Calculated properties

r²SCAN gives Ir1 Rh5 Se8 (P2, no. 3) a density of 8.51 g/cm³ and an energy above competing phases of 13 meV/atom. r²SCAN predicts that Ba1 Ir1 Sn1 (P4/nmm, no. 129) has a density of 8.638 g/cm³, a mean distance to the nearest neighbour of 2.931 Å, a lattice constant a of 4.555 Å, a lattice constant c of 8.306 Å and a mean distance from the Sn site to its 4 nearest neighbours of 2.682 Å.